{"formula": "Y3TlZnP4", "sg": "P-43m, #215", "xc": "PET-OMAD-S (machine-learned potential)", "conventional cell volume [Å³]": 260.9, "number of formula units Z": 1}
{"formula": "CaNF", "sg": "C2/m, #12", "xc": "r2SCAN", "volume of the unit cell (156 atoms) [Å³]": 2062, "volume per atom [Å³]": 13.22}
{"formula": "LaCuW2O8", "sg": "P-1", "xc": "r2SCAN", "unit cell volume [Å³]": 167.3, "number of atoms in the cell": 12}
{"formula": "Sc2HfSi2", "sg": "P4/mbm, #127", "xc": "r2SCAN", "unit-cell volume [Å³]": 189.1, "number of formula units Z": 2}
{"formula": "Au2Al2SeS3", "sg": "C2, #5", "xc": "r2SCAN", "volume of the conventional unit cell [Å³]": 350.0, "number of formula units Z": 2}
{"formula": "Ba2N2F", "sg": "C2/c, #15", "xc": "PBEsol", "volume of the conventional unit cell [Å³]": 382.6, "number of formula units Z": 4, "volume per atom [Å³]": 19.13}
{"formula": "LiCuAl2Se4", "sg": "I-42m, #121", "xc": "PBEsol+U", "cell volume [Å³]": 350.4, "number of formula units Z": 2, "volume per atom [Å³]": 21.90}
{"formula": "hafnium(IV) silicate (HfSiO4)", "sg": "P321, #150", "xc": "MACE-MPA-0 (machine-learned potential)", "unit cell volume [Å³]": 246.9, "number of atoms in the cell": 12, "volume per atom [Å³]": 20.57}
{"formula": "KPdCmO3", "sg": "C2/m", "xc": "r2SCAN", "cell volume V (24 atoms) [Å³]": 370.6}
{"formula": "W23Sn3Bi3", "sg": "P4mm, #99", "xc": "r²SCAN+rVV10", "volume of the unit cell (29 atoms) [Å³]": 542.9}
{"formula": "HfZr3SnO10", "sg": "R3m, #160", "xc": "r2SCAN", "unit cell volume (hexagonal axes, Z = 3) [Å³]": 491.2, "volume per atom [Å³]": 10.92}
{"formula": "Mn2O3", "sg": "Ia-3", "xc": "PBEsol", "unit cell volume (Z = 16) [Å³]": 823.9}
{"formula": "matlockite-type gadolinium oxide chloride", "xc": "r2SCAN", "unit cell volume [Å³]": 104.6, "number of formula units Z": 2, "volume per atom [Å³]": 17.44}
{"formula": "Ca3CuGa2P3S", "sg": "R-3m, #166", "xc": "r2SCAN", "unit-cell volume (hexagonal axes) [Å³]": 1240, "number of formula units Z": 6}
{"formula": "InGa3Sb3As", "sg": "Pm, #6", "xc": "r2SCAN", "conventional cell volume [Å³]": 229.7, "number of formula units Z": 1}
{"formula": "La2Co2P2N", "sg": "C2/m, #12", "xc": "r2SCAN", "volume of the conventional unit cell (14 atoms) [Å³]": 236.6}
{"formula": "Ga3BNSb3", "sg": "Cm, #8", "xc": "r2SCAN", "volume of the conventional unit cell [Å³]": 350.4, "number of atoms in the cell": 16}
{"formula": "Na2Ca(CO3)2", "sg": "P1", "xc": "r2SCAN", "unit-cell volume (Z = 1) [Å³]": 131.7}
{"formula": "potassium tetrafluoromanganate(III) (KMnF4)", "sg": "P2_1/c, #14", "xc": "r²SCAN+U", "cell volume (Z = 4) [Å³]": 341.3, "volume per atom [Å³]": 14.22}
{"formula": "copper monochloride (CuCl)", "sg": "Fm-3m, #225", "xc": "GFN1-xTB (tight binding)", "unit cell volume (8 atoms) [Å³]": 133.9}
{"formula": "La2MnScO6", "sg": "P2_1/c, #14", "xc": "PBE", "unit cell volume (20 atoms) [Å³]": 260.0, "volume per atom [Å³]": 13.00}
{"formula": "CoPt7N16", "sg": "R-3", "xc": "r²SCANh", "cell volume (hexagonal axes) [Å³]": 651.6, "number of atoms in the cell": 72}
{"formula": "ScAl2B3N6", "sg": "P-6m2, #187", "xc": "r²SCAN+D3(BJ)", "unit cell volume [Å³]": 151.4, "number of formula units Z": 1, "volume per atom [Å³]": 12.61}
{"formula": "LaLuAg2O6", "sg": "R32, #155", "xc": "r2SCAN", "conventional cell volume (hexagonal axes) [Å³]": 387.6, "number of atoms in the cell": 30}
{"formula": "LiCd4As3", "sg": "R-3m, #166", "xc": "r2SCAN", "unit cell volume (hexagonal axes) [Å³]": 561.4, "number of formula units Z": 3, "volume per atom [Å³]": 23.39}
{"formula": "Ir2Si", "sg": "Fm-3m, #225", "xc": "LDA", "volume of the unit cell [Å³]": 172.3, "number of atoms in the cell": 12}
{"formula": "NbCoAl2", "sg": "P4/mmm, #123", "xc": "PET-OMat-S (machine-learned potential)", "unit-cell volume (4 atoms) [Å³]": 58.34}
{"formula": "Ca3TiV12O32", "sg": "C2/m", "xc": "HSE06", "volume of the conventional unit cell [Å³]": 1246, "number of atoms in the cell": 96}
{"formula": "GaPTe3Se", "sg": "P1, #1", "xc": "MS0", "unit-cell volume [Å³]": 194.7, "number of formula units Z": 1, "volume per atom [Å³]": 32.45}
{"formula": "TaNb2O6", "sg": "P4_2/mnm, #136", "xc": "r²SCAN+D3(BJ)", "volume of the unit cell [Å³]": 212.4, "number of atoms in the cell": 18, "volume per atom [Å³]": 11.80}
{"formula": "La2YTi3O9", "sg": "P-3m1, #164", "xc": "MACE-MPA-0 (machine-learned potential)", "unit-cell volume [Å³]": 183.5, "number of formula units Z": 1}
{"formula": "LaPtGe2Sn", "sg": "I4mm, #107", "xc": "r2SCAN", "cell volume V (10 atoms) [Å³]": 221.7, "volume per atom [Å³]": 22.17}